Compound; Space group; Functional; Result
ZrZnCu; P-6m2; MS-PBEl; "cell volume V 47.59 Å³; number of formula units Z 1; volume per atom 15.87 Å³"
Cd3In2SiO8; Cm, no. 8; SevenNet-0 (machine-learned potential); "cell volume V 379.1 Å³; number of formula units Z 2"
BaLa2PdO5; P4/mbm; r2SCAN; "cell volume V 281.5 Å³; number of atoms in the cell 18"
LaOs2; P63/mmc, no. 194; HSEsol; cell volume V (Z = 4) 222.6 Å³
Zr2B3Bi; P-3m1, no. 164; r2SCAN+rVV10; "cell volume V 175.4 Å³; number of atoms in the cell 12"
Ni3Mo2O8(SeO3); P-1, no. 2; r2SCAN+U; cell volume V (Z = 2) 400.9 Å³
Cd2Se7O16; P1; r2SCAN; cell volume V (Z = 1) 403.7 Å³
Nb3MoSe2S6; Imm2, no. 44; rev-vdW-DF2; "cell volume V 462.2 Å³; number of formula units Z 2"
V3O7; P21/m, no. 11; r2SCAN+U; "cell volume V 289.0 Å³; number of formula units Z 2"
Au2P2Se3S; P1; HSE06+D3(BJ); "cell volume V 173.9 Å³; number of atoms in the cell 8"
Os2InZn4Ga; R-3m, no. 166; PET-MAD-S 1.6 (machine-learned potential); "cell volume V (hexagonal axes) 351.7 Å³; number of formula units Z 3"
Li3Ga4Se8; P-4, no. 81; r2SCAN+rVV10; cell volume V (Z = 1) 355.1 Å³
Ti4LiAg; P4/mmm; PBEsol; "cell volume V 104.0 Å³; number of atoms in the cell 6"
LaPtGe2Si; I4mm, no. 107; HSE06; cell volume V (10 atoms) 194.2 Å³
SrCdS2O8; R-3, no. 148; r2SCAN; cell volume V (hexagonal axes, 36 atoms) 451.7 Å³
Li2PbIn; Cmcm, no. 63; PBE; cell volume V (16 atoms) 342.8 Å³
Pb4SbBiO; I4mm, no. 107; r2SCAN; "cell volume V 410.5 Å³; number of formula units Z 2"
Zr5Al4; P63/mcm, no. 193; r2SCAN; cell volume V (Z = 2) 357.4 Å³
CuNiF4; Pc; r2SCAN+U; cell volume V (12 atoms) 133.2 Å³
RbCu2PaS4; C2/m, no. 12; HSE06; "cell volume V (Z = 2) 393.9 Å³; volume per atom 24.62 Å³"
NaCl-type LaP; -; PBEsol; cell volume V (Z = 4) 214.1 Å³
spinel MnSc2S4; -; PBE; "cell volume V 1192 Å³; number of formula units Z 8"
GaAlP2; P3m1; PET-OMat-S (machine-learned potential); "cell volume V 250.7 Å³; number of formula units Z 3"
Y4Ni4Si7; Cmcm, no. 63; r2SCAN; "cell volume V 991.8 Å³; number of formula units Z 4; volume per atom 16.53 Å³"